Calculated properties

With DFT-PBEsol, we obtain for VCa2GeO6 [No. 123] a unit cell volume of 106.0 Å³ and a number of formula units Z of 1.
Calculations on Ti3C2N [No. 71] with DFT-PBEsol yield a unit cell volume of 116.2 Å³ and a number of atoms in the cell of 12.
With MACE-MPA-0 (machine-learned potential), we obtain for AgBa2Sb [No. 225] a unit cell volume of 599.7 Å³, a number of atoms in the cell of 16 and a volume per atom of 37.48 Å³.
Calculations on Sc4Si3 [No. 220] with DFT-r2SCAN yield a unit cell volume of 549.1 Å³ and a number of formula units Z of 4.
With DFT-PBE, we obtain for VAgK2S4 [No. 70] a unit cell volume of 1749 Å³ and a number of formula units Z of 8.
With PBE+D3(BJ), we obtain for SrAl4 [I4/mmm] a unit cell volume of 215.9 Å³ and a number of atoms in the cell of 10.
Calculations on half-Heusler BiPtLa with DFT-PBE yield a unit cell volume of 338.3 Å³, a number of atoms in the cell of 12 and a volume per atom of 28.19 Å³.
With r2SCAN+rVV10, we obtain for EuTlI3 [No. 63] a unit cell volume (Z = 4) of 823.4 Å³.
With DFT-r2SCAN, we obtain for TaNb5 [Cmmm] a unit cell volume (Z = 2) of 216.4 Å³ and a volume per atom of 18.03 Å³.
With DFT-PBEsol, we obtain for Pt2NdGe2 [No. 139] a unit cell volume of 186.6 Å³ and a number of atoms in the cell of 10.
With DFT-PBEsol, we obtain for GaIn2Sb3 [No. 6] a unit cell volume (12 atoms) of 390.9 Å³.
Calculations on MgLiNaSe2 [No. 119] with DFT (LDA) yield a unit cell volume of 217.4 Å³, a number of formula units Z of 2 and a volume per atom of 21.74 Å³.
Calculations on Ga2MoTa2 [No. 127] with DFT-PBEsol yield a unit cell volume (10 atoms) of 158.9 Å³ and a volume per atom of 15.89 Å³.
Calculations on MgSn3O4 [Cm] with rev-vdW-DF2 yield a unit cell volume of 254.3 Å³ and a number of formula units Z of 2.
With DFT-r2SCAN, we obtain for SnBaK2I6 [No. 146] a unit cell volume (hexagonal axes) of 1474 Å³ and a number of atoms in the cell of 30.
Calculations on RhCoTi4 [No. 123] with DFT-PBEsol yield a unit cell volume (6 atoms) of 85.55 Å³ and a volume per atom of 14.26 Å³.
Calculations on Mg3Rh4Hg2H [I4/mmm] with DFT-r2SCAN yield a unit cell volume of 297.0 Å³, a number of atoms in the cell of 20 and a volume per atom of 14.85 Å³.
Calculations on Hf3Si2 [No. 127] with DFT-PBEsol yield a unit cell volume of 175.6 Å³ and a number of formula units Z of 2.
Calculations on Nb2SnB [P63/mmc] with DFT-r2SCAN yield a unit cell volume of 131.3 Å³ and a number of atoms in the cell of 8.
Calculations on Cs2SbBr5Cl [I4mm] with r2SCAN+rVV10 yield a unit cell volume (Z = 2) of 614.7 Å³.
With r2SCAN+D3(BJ), we obtain for ReTiS4 [No. 187] a unit cell volume of 110.0 Å³, a number of formula units Z of 1 and a volume per atom of 18.33 Å³.
With DFT-r2SCAN, we obtain for Ni2HfSi2 [No. 139] a unit cell volume of 133.5 Å³ and a number of atoms in the cell of 10.
With MACE-MPA-0+D3(BJ) (machine-learned potential), we obtain for Hf2BaSrO6 [No. 123] a unit cell volume of 143.0 Å³ and a number of formula units Z of 1.
With DFT-r2SCAN, we obtain for CuAu [No. 51] a unit cell volume (4 atoms) of 58.15 Å³.